First-principles data

Formula & Symmetry & Functional & Mean atomic volume [Å³/atom] \\
\hline
AgScSeS & R3m, No. 160 & r2SCAN & 20.7 \\